Calculated properties

According to DFT-r2SCAN, ordered In1.5Ga1.5Sn4 in Immm has an indium 5s occupation number per atom of 1.4, an In 5s-band center vs. E_F (occupied states) of -4.51 eV, an indium 5p occupation number per atom of 1.6, an In 5p-band center vs. E_F (occupied states) of -3.89 eV, a gallium 4s occupation number per atom of 1.2 and a Ga 4s-band center vs. E_F (occupied states) of -6.02 eV. At the r2SCAN+U level, CuMgO2 in Cmmm shows a copper 3d occupation number per atom of 9.3, a Cu 3d-band center vs. E_F (occupied states) of -3.67 eV, an oxygen 2p occupation number per atom of 5.3 and an O 2p-band center vs. E_F (occupied states) of -3.22 eV. According to r2SCAN+rVV10, C14H14N8NiO2 in P21/c has a nitrogen 2p occupation number per atom of 3.3, a mean energy of the filled nitrogen 2p states measured from the valence band edge of -4.98 eV, a hydrogen 1s occupation number per atom of 0.7 and a mean energy of the filled hydrogen 1s states measured from the valence band edge of -6.05 eV. At the DFT-r2SCAN level, ZrNi4Ru in F-43m shows a zirconium 4d occupation number per atom of 3.1, a Zr 4d-band center vs. E_F (occupied states) of -2.70 eV, a nickel 3d occupation number per atom of 8.8, a Ni 3d-band center vs. E_F (occupied states) of -2.20 eV, a ruthenium 4d occupation number per atom of 7.4 and a Ru 4d-band center vs. E_F (occupied states) of -2.23 eV. At the r2SCAN+rVV10 level, Tl3Sr2UTe6 in C2/m shows a tellurium 5s occupation number per atom of 1.7, a mean energy of the filled tellurium 5s states measured from the valence band edge of -10.10 eV, a tellurium 5p occupation number per atom of 4.6 and a mean energy of the filled tellurium 5p states measured from the valence band edge of -1.56 eV. At the DFT-r2SCAN level, Ti2AuAl3 in P63/mmc shows a titanium 3d occupation number per atom of 2.9, a Ti 3d-band center vs. E_F (occupied states) of -1.27 eV, a gold 5d occupation number per atom of 9.5, an Au 5d-band center vs. E_F (occupied states) of -6.20 eV, an aluminum 3p occupation number per atom of 2.5 and an Al 3p-band center vs. E_F (occupied states) of -3.80 eV. At the DFT-r2SCAN level, ordered Ba0.5Sr0.5Al2 in F-43m shows a barium 5p occupation number per atom of 5.9, a Ba 5p-band center vs. E_F (occupied states) of -13.55 eV, an aluminum 3p occupation number per atom of 2.5 and an Al 3p-band center vs. E_F (occupied states) of -2.38 eV. According to DFT-r2SCAN, HfCu2Au8 in C2/m has a hafnium 5d occupation number per atom of 3.1, a Hf 5d-band center vs. E_F (occupied states) of -3.57 eV, a copper 3d occupation number per atom of 9.8, a Cu 3d-band center vs. E_F (occupied states) of -2.36 eV, a gold 5d occupation number per atom of 9.7 and an Au 5d-band center vs. E_F (occupied states) of -4.87 eV. According to r2SCAN+rVV10, ordered NaIn1.5Ga0.5Br3 in C2/m has an indium 5s occupation number per atom of 1.9, a mean energy of the filled indium 5s states measured from the valence band edge of -2.98 eV, an indium 5p occupation number per atom of 0.9, a gallium 4s occupation number per atom of 1.9, a mean energy of the filled gallium 4s states measured from the valence band edge of -3.66 eV and a gallium 4p occupation number per atom of 0.9. At the DFT-r2SCAN level, Ti3Ni2Au3 in P-62m shows a titanium 3d occupation number per atom of 2.9, a Ti 3d-band center vs. E_F (occupied states) of -2.24 eV, a nickel 3d occupation number per atom of 8.8, a Ni 3d-band center vs. E_F (occupied states) of -2.47 eV, a gold 5d occupation number per atom of 9.6 and an Au 5d-band center vs. E_F (occupied states) of -5.33 eV. At the DFT-r2SCAN level, Na2Cu2NpSe4 in C2/m shows a copper 3d occupation number per atom of 9.7, a mean energy of the filled copper 3d states measured from the valence band edge of -2.22 eV, a neptunium 6d occupation number per atom of 2.4, a neptunium 5f occupation number per atom of 4.0, a mean energy of the filled neptunium 5f states measured from the valence band edge of -1.26 eV and a selenium 4p occupation number per atom of 4.8. At the DFT-r2SCAN level, La3Cu2Si4 in C2/m shows a lanthanum 5d occupation number per atom of 2.2, a La 5d-band center vs. E_F (occupied states) of -2.25 eV, a lanthanum 4f occupation number per atom of 0.1, a La 4f-band center vs. E_F (occupied states) of -1.85 eV, a copper 3d occupation number per atom of 9.7 and a Cu 3d-band center vs. E_F (occupied states) of -3.44 eV. At the DFT-r2SCAN level, Ag3InAl in P21/c shows a silver 4d occupation number per atom of 9.8, an Ag 4d-band center vs. E_F (occupied states) of -5.46 eV, an indium 5s occupation number per atom of 1.2, an In 5s-band center vs. E_F (occupied states) of -6.14 eV, an indium 5p occupation number per atom of 2.5 and an In 5p-band center vs. E_F (occupied states) of -3.79 eV. According to DFT-r2SCAN, Sr3InGaSi2 in Imm2 has a gallium 4p occupation number per atom of 2.6, a Ga 4p-band center vs. E_F (occupied states) of -2.72 eV, a silicon 3p occupation number per atom of 3.7 and a Si 3p-band center vs. E_F (occupied states) of -2.00 eV. According to DFT-r2SCAN, CaAg2TeS4 in Imma has a silver 4d occupation number per atom of 9.8, an Ag 4d-band center vs. E_F (occupied states) of -3.35 eV, a tellurium 5s occupation number per atom of 1.9, a Te 5s-band center vs. E_F (occupied states) of -11.88 eV, a tellurium 5p occupation number per atom of 3.1 and a sulfur 3p occupation number per atom of 4.9. According to DFT-r2SCAN, Ba2In(OH)7 in C2/c has an oxygen 2p occupation number per atom of 5.2, a mean energy of the filled oxygen 2p states measured from the valence band edge of -1.84 eV, a hydrogen 1s occupation number per atom of 0.3 and a mean energy of the filled hydrogen 1s states measured from the valence band edge of -4.64 eV.